With r2SCAN + spin-orbit coupling, we obtain for triclinic C$_{24}$H$_{30}$S$_{2}$Se$_{4}$ [P$\bar{1}$] a r2SCAN gap with the coupling of 1.13 eV. Calculations on tetragonal MgIn$_{2}$Te$_{4}$ [I$\bar{4}$2m] with r2SCAN + spin-orbit coupling yield a r2SCAN gap with the coupling of 0.94 eV. Calculations on tetragonal Fr$_{4}$Ca$_{3}$Cl$_{10}$ [I4/mmm] with r2SCAN + spin-orbit coupling yield a r2SCAN gap with the coupling of 5.70 eV. With r2SCAN + spin-orbit coupling, we obtain for triclinic C$_{14}$H$_{13}$N$_{3}$O$_{2}$ [P$\bar{1}$] a r2SCAN gap with the coupling of 3.30 eV. Calculations on monoclinic LiBaAlP$_{2}$ [C2/m] with r2SCAN + spin-orbit coupling yield a r2SCAN gap with the coupling of 1.09 eV. With r2SCAN + spin-orbit coupling, we obtain for KTl2VSe4 [I-42m] a r2SCAN gap with the coupling of 1.61 eV. With r2SCAN + spin-orbit coupling, we obtain for CdBr2 [P63mc] a r2SCAN gap with the coupling of 3.35 eV. Experimentally, CdBr2 (R-3m) has a band gap of 4.5 eV. With r2SCAN + spin-orbit coupling, we obtain for tetragonal GaSnO$_{2}$F [P4mm] a r2SCAN gap with the coupling of 2.57 eV. Calculations on tetragonal Li$_{2}$Ti$_{2}$NiPdGa$_{2}$ [P$\bar{4}$m2] with r2SCAN + spin-orbit coupling yield a r2SCAN gap with the coupling of 0.63 eV. Calculations on CsPbVO4 [P21/m] with r2SCAN + spin-orbit coupling yield a r2SCAN gap with the coupling of 3.72 eV. Calculations on BaBi2F8 [C2/m] with r2SCAN + spin-orbit coupling yield a r2SCAN gap with the coupling of 4.12 eV. Calculations on monoclinic SrMo$_{2}$O$_{4}$(AsO$_{4}$)$_{2}$ [P2$_{1}$/c] with r2SCAN + spin-orbit coupling yield a r2SCAN gap with the coupling of 3.13 eV.